{"formula": "BiCuCa", "sg": "P6_3/mmc, #194", "xc": "HSE06 hybrid DFT", "calculated E_g (direct) [eV]": 0.40, "calculated electronic band gap E_g with SOC included [eV]": 0.00}
{"formula": "MgIn2SnO6", "sg": "Ibca", "case": "temperature: 300, bands: hse06, carriers: electrons, doping: 19", "xc": "phonons at Γ and the response to a field (r²SCAN)", "relative permittivity ε_r (static, AMSET input)": 10.0, "effective POP energy [meV]": 69}
{"formula": "AlN (aluminum nitride)", "sg": "Fm-3m, #225", "case": "-1.6% uniaxial deformation along [111]", "xc": "MEAM (force field)", "strain energy per atom [meV/atom]": 4.280, "tension-positive uniaxial stress [GPa]": -10.07}
{"formula": "PbSe2 (lead diselenide)", "sg": "Pa-3, #205", "case": "(100) face, outermost layer Se, subsurface Pb", "xc": "r²SCAN+rVV10", "direction-averaged surface stress (tensile positive) [N/m]": 0.6}
{"formula": "Sr3TeSe2", "sg": "P-3m1", "case": "electrons", "xc": "HSE06+SOC", "peak thermoelectric power factor per relaxation time at room temperature [×10¹⁰ W/(m K² s)]": 10, "peak thermoelectric power factor per relaxation time at 600 K [×10¹⁰ W/(m K² s)]": 28, "peak thermoelectric power factor per relaxation time at 900 K [×10¹⁰ W/(m K² s)]": 50}
{"formula": "hexagonal gallium nitride", "case": "defect pair of Ga-site Si and Ga-site Mn", "xc": "r2SCAN meta-GGA", "pairing energy for Mn_Ga[+] + Si_Ga[+] -> (Mn_Ga-Si_Ga)[2+] (> 0 is attractive) [eV]": -0.28, "pairing energy for Mn_Ga[0] + Si_Ga[+] -> (Mn_Ga-Si_Ga)[+] (> 0 is attractive) [eV]": 0.18, "pairing energy for Mn_Ga[-] + Si_Ga[+] -> (Mn_Ga-Si_Ga)[0] (> 0 is attractive) [eV]": 0.58}
{"formula": "ordered W0.5Mo0.5O2", "sg": "Cmmm, #65", "case": "calculated at 600 K", "xc": "r²SCAN+U", "median free path of the heat carriers [nm]": 28, "κ-weighted median phonon speed [km s⁻¹]": 3.6, "median τ_ph (heat carriers) [ps]": 7.5}
{"formula": "Zr2Te3SeCl4", "sg": "Cm, #8", "case": "+4.5% shear deformation between [100] and [010]", "xc": "HSE06 hybrid DFT", "wavenumber of the lowest-lying optical phonon at the Brillouin zone centre (negative if imaginary) [cm⁻¹]": 52.79}
{"formula": "PtSe1.257S0.743", "sg": "P-3m1, #164", "case": "configurationally random alloy", "xc": "HSE06 hybrid DFT", "lowest direct bandgap E_g^dir at the computed k-points [eV]": 1.20}
{"formula": "Ge2Se3", "sg": "R-3", "xc": "r²SCAN+rVV10", "average DOS within approximately ±0.2 eV of the Fermi level [states/eV per atom]": 0.391}
{"formula": "PbGe3", "sg": "P-4m2, #115", "xc": "r2SCAN meta-GGA", "ρ_calc [g/cm3]": 6.51, "decomposition energy ΔE_d (compound minus competing phases) [meV/atom]": 174, "energy of cohesion [eV atom⁻¹]": 3.44, "D(E_F) [per eV per atom]": 0.08}
{"formula": "HfSc2Ba3O9", "sg": "P-3m1, #164", "xc": "r2SCAN meta-GGA", "cell volume per atom [Å³/atom]": 14.6}